{"compound": "4H-indium nitride", "space_group": "P63mc", "method": "DFT (r2SCAN)", "volume of the unit cell (Z = 4) [Å³]": 124.8}
{"compound": "Ni2InSn3", "space_group": "P-4m2", "method": "DFT (r2SCAN)", "cell volume (Z = 1) [Å³]": 118.6, "volume per atom [Å³]": 19.77}
{"compound": "rhombohedral Co4Pt2Cu", "space_group": "R-3m", "method": "EAM (force field)", "cell volume (hexagonal axes, Z = 3) [Å³]": 258.9, "volume per atom [Å³]": 12.33}
{"compound": "orthorhombic PdSnSe", "space_group": "Pca21", "method": "DFT (r2SCAN)", "unit cell volume [Å³]": 253.6, "number of atoms in the cell": 12}
{"compound": "MgZn3Se4", "space_group": "Pm-3m", "method": "optB88-vdW", "unit-cell volume [Å³]": 161.2, "number of atoms in the cell": 8}
{"compound": "YSc4N5", "space_group": "I4/m", "method": "PET-OMAD-S+D3(BJ) (machine-learned potential)", "cell volume [Å³]": 230.2, "number of atoms in the cell": 20}
{"compound": "Cu2ZnSnS4", "space_group": "I-42m", "method": "DFT-PBEsol", "unit cell volume [Å³]": 310.5, "number of atoms in the cell": 16}
{"compound": "NbZr2TiN4", "space_group": "Pmm2", "method": "PET-OMat-S (machine-learned potential)", "volume of the conventional unit cell [Å³]": 90.17, "number of formula units Z": 1}
{"compound": "MnFe", "space_group": "Pm-3m", "method": "MEAM (force field)", "volume of the conventional unit cell [Å³]": 24.03, "number of formula units Z": 1}
{"compound": "triclinic Lu17Al6WO36", "space_group": "P1", "method": "DFT (r2SCAN)", "cell volume [Å³]": 736.8, "number of atoms in the cell": 60}
{"compound": "Na2Sc2As2O", "space_group": "I4/mmm", "method": "DFT (r2SCAN)", "cell volume [Å³]": 279.2, "number of formula units Z": 2, "volume per atom [Å³]": 19.94}
{"compound": "tetragonal silver gallium sulfide", "space_group": "P-4m2", "method": "DFT-PBEsol", "cell volume [Å³]": 84.69, "number of formula units Z": 1}
{"compound": "triclinic LiHg2SbF6", "space_group": "P1", "method": "DFT (r2SCAN)", "volume of the unit cell [Å³]": 178.7, "number of formula units Z": 1}
{"compound": "orthorhombic VWSi4", "space_group": "Cmmm", "method": "DFT (r2SCAN)", "cell volume (12 atoms) [Å³]": 156.4}
{"compound": "R-niobium pentoxide", "method": "PET-OMat-S (machine-learned potential)", "volume of the unit cell [Å³]": 205.7, "number of formula units Z": 2}
{"compound": "tetragonal Fe3Zn2", "space_group": "I4/mmm", "method": "DFT (r2SCAN)", "unit cell volume (Z = 2) [Å³]": 125.8}
{"compound": "trigonal Cd6S5Se", "space_group": "P3m1", "method": "DFT-PBEsol", "unit cell volume (12 atoms) [Å³]": 301.8}
{"compound": "tetragonal SrCuGaN", "space_group": "P4/nmm", "method": "DFT-PBEsol", "unit-cell volume [Å³]": 133.9, "number of atoms in the cell": 8}
{"compound": "tetragonal Sc3NiIn2", "space_group": "P4/mmm", "method": "r2SCAN+rVV10", "unit-cell volume (6 atoms) [Å³]": 119.0, "volume per atom [Å³]": 19.84}
{"compound": "rhombohedral BaZrCl6", "space_group": "R-3", "method": "r2SCAN+rVV10", "cell volume (hexagonal axes, 24 atoms) [Å³]": 712.1}
{"compound": "orthorhombic RbNbTe3", "space_group": "Cmc21", "method": "DFT-PBEsol", "cell volume [Å³]": 655.4, "number of atoms in the cell": 20}
{"compound": "monoclinic LaTaCl8", "space_group": "P2", "method": "PBE+D3(BJ)", "cell volume V [Å³]": 291.7, "number of atoms in the cell": 10}
{"compound": "MnSb3", "space_group": "Im-3", "method": "r2SCAN+rVV10", "unit-cell volume [Å³]": 870.1, "number of formula units Z": 8}
{"compound": "GaAlN2", "space_group": "Cm", "method": "DFT (LDA)", "unit cell volume (16 atoms) [Å³]": 171.1}